DFT results

When the Hg vacancy (V_Hg) in cinnabar (HgS) (P3₂21) (in the growth that favours it most) is calculated with r²SCAN+rVV10 with HSE06 band edges, the formation energy with Fermi level in mid gap is 1.39 eV.

When a Li dopant on a Hg site (Li_Hg) in BeHg₄Se₅ (I4̄) (in the growth that favours it most) is calculated with r²SCAN+rVV10 with HSE06 band edges, the formation energy with Fermi level in mid gap is 0.26 eV.